{"formula": "Mg2SnSiAs4", "sg": "I-4", "xc": "r²SCAN", "ordinary refractive index": 2.995, "refractive index for light polarized along the c axis": 3.100}
{"formula": "Li3GaSiO5", "sg": "Pna21", "xc": "r²SCAN", "n (E ∥ a)": 1.663, "index of refraction for b-polarized light": 1.649, "refractive index for light polarized along the c axis": 1.678}
{"formula": "Na2SiO3", "sg": "Cmc21", "xc": "r²SCAN", "n (E ∥ a)": 1.519, "index of refraction for b-polarized light": 1.526, "refractive index for light polarized along the c axis": 1.534, "experimental value": "refractive index 1.52 (at 589 nm), refractive index 1.52 (298 K, solid)"}
{"formula": "CaAg2TiS4", "sg": "I-42m", "xc": "r²SCAN", "ordinary refractive index": 2.500, "refractive index for light polarized along the c axis": 2.615}
{"formula": "CaZnSnF6", "sg": "P312", "xc": "r²SCAN", "ordinary refractive index": 1.639, "refractive index for light polarized along the c axis": 1.634}
{"formula": "Se3S2", "sg": "Cc", "xc": "r²SCAN", "index of refraction for b-polarized light": 1.994, "refractive index for light polarized at θ = 51° from z and φ = 180° from x": 2.344, "refractive index for light polarized at θ = 39° from z and φ = 0° from x": 2.548}
{"formula": "Ta3SBr7", "sg": "Cm", "xc": "r²SCAN", "refractive index for light polarized along z": 2.112, "n (E ∥ a)": 2.586, "index of refraction for b-polarized light": 2.596}
{"formula": "Sr4Al6CrO16", "sg": "I-4m2", "xc": "r²SCAN", "ordinary refractive index": 1.623, "refractive index for light polarized along the c axis": 1.628}